Calculated properties

r2SCAN gives Li4PdCrO6 [C2, no. 5] an E_hull of 50 meV per atom, an atomisation energy per atom of 4.41 eV per atom and a crystal density of 4.49 g/cm3.
r2SCAN+rVV10 gives C5H4INO [Pna21] an E_hull of 312 meV per atom, an atomisation energy per atom of 4.86 eV per atom, a crystal density of 2.39 g/cm3 and a heat of formation with spin-orbit effects included of -0.109 eV per atom.
r2SCAN+rVV10 predicts that Y2ZrS5 [Cmcm, no. 63] has an E_hull of 120 meV per atom, an atomisation energy per atom of 5.85 eV per atom and a crystal density of 3.32 g/cm3.
r2SCAN+rVV10 predicts that Cs6H3ClF2 [C2/m, no. 12] has an E_hull of 34 meV per atom, an atomisation energy per atom of 2.71 eV per atom and a crystal density of 3.88 g/cm3.
r2SCAN+rVV10 predicts that Tl3LaPr2Te6 [C2/m] (remark: 4f levels left out) has an E_hull of 0.0 meV per atom, a crystal density of 6.79 g/cm3 and a heat of formation with spin-orbit effects included of -1.239 eV per atom.
r2SCAN gives Cs2KIrO6 [Fm-3m, no. 225] an E_hull of 49 meV per atom, an atomisation energy per atom of 3.78 eV per atom, a crystal density of 5.43 g/cm3 and a heat of formation with spin-orbit effects included of -1.149 eV per atom.
r2SCAN predicts that CaGeO3 garnet has an E_hull of 0.0 meV per atom, an atomisation energy per atom of 5.43 eV per atom and a crystal density of 4.41 g/cm3. Measurements on CaGeO3 (I41/a) find a density of 4.44 g/cm³ (garnet).
r2SCAN gives SrBi2O4 [I4_1, no. 80] an E_hull of 113 meV per atom, an atomisation energy per atom of 4.27 eV per atom, a crystal density of 7.21 g/cm3 and a heat of formation with spin-orbit effects included of -1.627 eV per atom. Experiment gives SrBi2O4 (C2/m) a density of 7.392 g/cm³ (from XRD lattice parameters).
r2SCAN+rVV10 gives RbBiSiTe4 [P2_1/m, no. 11] an E_hull of 46 meV per atom, an atomisation energy per atom of 3.04 eV per atom, a crystal density of 5.45 g/cm3 and a heat of formation with spin-orbit effects included of -0.401 eV per atom.
r2SCAN+rVV10 predicts that Ba2CdAsP [Cmc2_1, no. 36] has an E_hull of 0.0 meV per atom, an atomisation energy per atom of 3.61 eV per atom and a crystal density of 5.24 g/cm3.
r2SCAN+rVV10 predicts that InICl2 [P-1, no. 2] has an E_hull of 9 meV per atom, an atomisation energy per atom of 2.85 eV per atom, a crystal density of 4.11 g/cm3 and a heat of formation with spin-orbit effects included of -1.165 eV per atom.
r2SCAN gives Na2HI [P4/nmm, no. 129] an E_hull of 17 meV per atom, an atomisation energy per atom of 2.30 eV per atom, a crystal density of 3.07 g/cm3 and a heat of formation with spin-orbit effects included of -0.861 eV per atom.
r2SCAN+U gives RbFe(CO3)2 [R-3, no. 148] an E_hull of 0.0 meV per atom and a crystal density of 3.32 g/cm3.
r2SCAN+U gives Ni6OF11 [Amm2, no. 38] an E_hull of 37 meV per atom and a crystal density of 4.80 g/cm3.
r2SCAN gives KLi2PbF8 [P-1, no. 2] an E_hull of 52 meV per atom, an atomisation energy per atom of 3.61 eV per atom, a crystal density of 3.99 g/cm3 and a heat of formation with spin-orbit effects included of -2.427 eV per atom.
r2SCAN+rVV10 predicts that (H3O)2H2P2O6 [Pccn, no. 56] has an E_hull of 39 meV per atom, an atomisation energy per atom of 4.12 eV per atom and a crystal density of 1.93 g/cm3.
r2SCAN+rVV10 gives Na7USe6 [R3, no. 146] an E_hull of 60 meV per atom, an atomisation energy per atom of 3.44 eV per atom, a crystal density of 3.86 g/cm3 and a heat of formation with spin-orbit effects included of -1.298 eV per atom.
r2SCAN predicts that Rb3(O2)2F [Immm] has an E_hull of 27 meV per atom, an atomisation energy per atom of 3.20 eV per atom and a crystal density of 3.40 g/cm3.
r2SCAN+U predicts that KPbPuBr6 [P4_2nm, no. 102] has an E_hull of 37 meV per atom and a crystal density of 4.57 g/cm3.
r2SCAN+rVV10 predicts that NaLuTe2 [R-3m, no. 166] has an E_hull of 0.0 meV per atom, an atomisation energy per atom of 4.17 eV per atom, a crystal density of 6.26 g/cm3 and a heat of formation with spin-orbit effects included of -1.481 eV per atom.
r2SCAN+U predicts that V(PO4)(OH) [P-1] has an E_hull of 11 meV per atom and a crystal density of 3.20 g/cm3.
r2SCAN gives CaPd3Ti4O12 [Im-3] an E_hull of 80 meV per atom, an atomisation energy per atom of 5.82 eV per atom and a crystal density of 5.86 g/cm3.
r2SCAN+rVV10 gives Sr2MgCl6 [P2_1/c, no. 14] an E_hull of 2 meV per atom, an atomisation energy per atom of 4.20 eV per atom and a crystal density of 3.06 g/cm3.
r2SCAN+U predicts that UGeO4 [I41/amd] has an E_hull of 4 meV per atom and a crystal density of 7.57 g/cm3.